Computed values

crystal, space group, functional, result
CdHg2ZnS4, Amm2, PET-OMAD-S+D3(BJ) (machine-learned potential), conventional cell volume 365.0 Å³; number of formula units Z 2
HgTe, P42/mnm, MACE-MPA-0 (machine-learned potential), cell volume 314.8 Å³; number of atoms in the cell 8
CoCu2, Cmcm, MACE-MPA-0 (machine-learned potential), unit cell volume 139.8 Å³; number of atoms in the cell 12
Ag2ScCl7, P-1, r2SCAN+rVV10, conventional cell volume 243.3 Å³; number of formula units Z 1
Zr5Zn, P-62m, OFR2, unit cell volume 128.1 Å³; number of formula units Z 1
GaAlP2, P-4m2, GFN1-xTB (tight binding), unit cell volume 87.62 Å³; number of formula units Z 1
VTlH, Pmm2, DFT-r2SCAN, volume of the conventional unit cell (Z = 20) 920.4 Å³
CoNi2Ga3, P4/mmm, DFT-PBEsol, cell volume V (Z = 1) 70.38 Å³
Cu2BrI, P42cm, PBEsol+D3(BJ), unit cell volume 186.9 Å³; number of atoms in the cell 8
IrRh3, Pm-3m, r2SCAN+rVV10, unit cell volume (4 atoms) 54.81 Å³
ordered YGa1.5Al1.5, Pmmm, optB88-vdW, unit cell volume 155.6 Å³; number of atoms in the cell 8; volume per atom 19.45 Å³
RbCd3HgAs3, Pmm2, MACE-MPA-0 (machine-learned potential), unit cell volume 226.1 Å³; number of formula units Z 1; volume per atom 28.26 Å³